Simulation summary

r2SCAN run on La2CuZn3Al4 (P-4m2) (remark: metallic, and in good metals electrons carry most of the heat) finished: K/G = 1.70, longitudinal sound velocity vL = 5.14 km/s, transverse speed of sound = 2.95 km/s, average acoustic velocity = 3.28 km/s, T_Debye = 362 K, minimum lattice thermal conductivity = 0.84 W m⁻¹ K⁻¹
r2SCAN run on HoNi2B2C (I4/mmm) (remark: metallic, and in good metals electrons carry most of the heat) finished: K/G = 2.41, longitudinal sound velocity vL = 6.13 km/s, transverse speed of sound = 3.16 km/s, average acoustic velocity = 3.54 km/s, T_Debye = 480 K, minimum lattice thermal conductivity = 1.4 W m⁻¹ K⁻¹
r²SCAN+U+rVV10 run on Mn4(C2O4)(PO4)2·2H2O (P2_1/c) finished: K/G = 2.93, longitudinal sound velocity vL = 5.75 km/s, transverse speed of sound = 2.79 km/s, average acoustic velocity = 3.13 km/s, T_Debye = 414 K, minimum lattice thermal conductivity = 1.2 W m⁻¹ K⁻¹
r2SCAN run on Sc2MgAg2Au2In (P-4m2) (remark: metallic, and in good metals electrons carry most of the heat) finished: K/G = 3.06, longitudinal sound velocity vL = 3.93 km/s, transverse speed of sound = 1.88 km/s, average acoustic velocity = 2.11 km/s, T_Debye = 236 K, minimum lattice thermal conductivity = 0.61 W m⁻¹ K⁻¹
r2SCAN run on Hf4Fe3Ru (P4/mmm) (remark: metallic, and in good metals electrons carry most of the heat) finished: K/G = 1.88, longitudinal sound velocity vL = 4.74 km/s, transverse speed of sound = 2.65 km/s, average acoustic velocity = 2.95 km/s, T_Debye = 349 K, minimum lattice thermal conductivity = 0.89 W m⁻¹ K⁻¹
r2SCAN run on Zr3Ir7Si4 (C2/m) (remark: metallic, and in good metals electrons carry most of the heat) finished: K/G = 2.08, longitudinal sound velocity vL = 5.53 km/s, transverse speed of sound = 2.99 km/s, average acoustic velocity = 3.34 km/s, T_Debye = 400 K, minimum lattice thermal conductivity = 1.0 W m⁻¹ K⁻¹
r2SCAN run on Fe3Co2 (R-3m) (remark: metallic, and in good metals electrons carry most of the heat) finished: K/G = 1.82, longitudinal sound velocity vL = 6.37 km/s, transverse speed of sound = 3.59 km/s, average acoustic velocity = 3.99 km/s, T_Debye = 527 K, minimum lattice thermal conductivity = 1.5 W m⁻¹ K⁻¹
r2SCAN run on TaRh4Zn3 (P4/mmm) (remark: metallic, and in good metals electrons carry most of the heat) finished: K/G = 2.37, longitudinal sound velocity vL = 5.33 km/s, transverse speed of sound = 2.77 km/s, average acoustic velocity = 3.10 km/s, T_Debye = 384 K, minimum lattice thermal conductivity = 1.0 W m⁻¹ K⁻¹
r2SCAN run on ZrAgAu2 (Pmmn) (remark: metallic, and in good metals electrons carry most of the heat) finished: K/G = 3.51, longitudinal sound velocity vL = 3.86 km/s, transverse speed of sound = 1.76 km/s, average acoustic velocity = 1.98 km/s, T_Debye = 224 K, minimum lattice thermal conductivity = 0.59 W m⁻¹ K⁻¹
r2SCAN run on Pd4Pt2Bi (C2/m) (remark: metallic, and in good metals electrons carry most of the heat) finished: K/G = 5.43, longitudinal sound velocity vL = 3.83 km/s, transverse speed of sound = 1.47 km/s, average acoustic velocity = 1.67 km/s, T_Debye = 196 K, minimum lattice thermal conductivity = 0.59 W m⁻¹ K⁻¹
r²SCAN+rVV10 run on MnAs2Se4 (C2/m) finished: K/G = 2.24, longitudinal sound velocity vL = 3.00 km/s, transverse speed of sound = 1.59 km/s, average acoustic velocity = 1.77 km/s, T_Debye = 184 K, minimum lattice thermal conductivity = 0.42 W m⁻¹ K⁻¹
r2SCAN run on Ca5Cu2N4 (P4/ncc) finished: K/G = 2.06, longitudinal sound velocity vL = 6.03 km/s, transverse speed of sound = 3.28 km/s, average acoustic velocity = 3.66 km/s, T_Debye = 417 K, minimum lattice thermal conductivity = 1.0 W m⁻¹ K⁻¹
r2SCAN run on YNiCuGa2 (I-4m2) (remark: metallic, and in good metals electrons carry most of the heat) finished: K/G = 3.19, longitudinal sound velocity vL = 4.69 km/s, transverse speed of sound = 2.20 km/s, average acoustic velocity = 2.48 km/s, T_Debye = 290 K, minimum lattice thermal conductivity = 0.78 W m⁻¹ K⁻¹
r2SCAN run on Ba2Ir3O10 (C2/m) finished: K/G = 2.03, longitudinal sound velocity vL = 5.03 km/s, transverse speed of sound = 2.74 km/s, average acoustic velocity = 3.06 km/s, T_Debye = 387 K, minimum lattice thermal conductivity = 1.1 W m⁻¹ K⁻¹
r²SCAN+rVV10 run on C10H8Br2HgN2S2 (C2/c) finished: K/G = 2.81, longitudinal sound velocity vL = 2.44 km/s, transverse speed of sound = 1.20 km/s, average acoustic velocity = 1.35 km/s, T_Debye = 165 K, minimum lattice thermal conductivity = 0.46 W m⁻¹ K⁻¹
r2SCAN run on Zr6IrGa2 (P-62m) (remark: metallic, and in good metals electrons carry most of the heat) finished: K/G = 2.15, longitudinal sound velocity vL = 4.88 km/s, transverse speed of sound = 2.61 km/s, average acoustic velocity = 2.92 km/s, T_Debye = 318 K, minimum lattice thermal conductivity = 0.75 W m⁻¹ K⁻¹